NaBeN (Pnma), temperature: 300 / PET-MAD, anharmonic (SCPH), at 300 K, on a structure that the potential relaxed and DFT didn't / volume at 300 K from SCPH with a machine-learned potential 12.00 Å³/atom / vibrational entropy at 300 K from SCPH with a machine-learning potential 49.2 J/(mol K)
Ba3AsI3 (I4132) / PBEsol, quasi-harmonic to first order, at constant pressure, with the electrons' part, if any / isobaric heat capacity Cp at 300 K (PBEsol) 174.3 J/(mol K)